Simulation summary

r²SCAN predicts that TaPt (space group Pmma) has a polycrystalline transverse sound velocity of 2.321 km/s and a Debye temperature from elastic wave velocities of 305.9 K.
PBEsol gives Al6P5Sb (space group C2) a polycrystalline transverse sound velocity of 3.881 km/s and a Debye temperature from elastic wave velocities of 461.3 K.
PET-MAD-S 1.6+D3(BJ) (machine-learned potential) gives Hg2At3Br (space group Cm) a polycrystalline transverse sound velocity of 0.763 km/s and a Debye temperature from elastic wave velocities of 73.78 K.
PET-MAD-S 1.6+D3(BJ) (machine-learned potential) predicts that Ca2Sn2Se3S (space group I4/mmm) has a polycrystalline transverse sound velocity of 2.516 km/s and a Debye temperature from elastic wave velocities of 282.6 K.
HISS gives CdZn3S2Se2 (space group Pm) a polycrystalline transverse sound velocity of 2.422 km/s and a Debye temperature from elastic wave velocities of 286.2 K.
PET-OMat-S (machine-learned potential) gives Ta4V4GaGe3 (space group P2/m) a polycrystalline transverse sound velocity of 2.747 km/s and a Debye temperature from elastic wave velocities of 367.9 K.
PBEsol predicts that Sc2Pt2BiSb (space group P-4m2) has a polycrystalline transverse sound velocity of 2.248 km/s and a Debye temperature from elastic wave velocities of 268.5 K.